Computed values

compound & symmetry & case & theory & remark & lowest plasmon energy for the most conductive or the average polarisation [eV] \\
\hline
orthorhombic Li4Bi3 & Pmmm & - & r²SCAN, for the best-conducting or the mean polarisation & - & 3.86 \\
Cu5Zn8 & I-43m & - & r²SCAN, for the best-conducting or the mean polarisation & above a zero of ε1 at 0.90 eV that is too damped to count & 13.44 \\
Sr3Ag8TiNb3O13 & P-1 & wavelength: 633, thickness: 10 & r²SCAN+rVV10, for the best-conducting or the mean polarisation & - & 2.13 \\
trigonal Ba9Sn5Br16 & P3m1 & - & r²SCAN, for the best-conducting or the mean polarisation & - & 2.45 \\
monoclinic Mg15Ti2O14NF4 & P2/m & - & r²SCAN, for the best-conducting or the mean polarisation & - & 1.29 \\